| formula | space group | method | result |
|---|---|---|---|
| ScAuSrSe3 | P2_1/m | HSE06 + SOC | σ/τ in the direction of maximum conductivity at zero doping and T = 300 K 0.00016 ×10¹⁸ per Ω m s; σ/τ in the direction of maximum conductivity at zero doping and T = 600 K 0.059 ×10¹⁸ per Ω m s; σ/τ in the direction of maximum conductivity at zero doping and T = 900 K 0.52 ×10¹⁸ per Ω m s; intrinsic conductivity per relaxation time σ/τ at 300 K along the second most conductive axis 8.5e-05 ×10¹⁸ per Ω m s; intrinsic conductivity per relaxation time σ/τ at 600 K along the second most conductive axis 0.036 ×10¹⁸ per Ω m s; intrinsic conductivity per relaxation time σ/τ at 900 K along the second most conductive axis 0.34 ×10¹⁸ per Ω m s |
| Cd2PaPuO8 | Cmmm | r2SCAN meta-GGA | ΔE_f -2.42 eV/atom |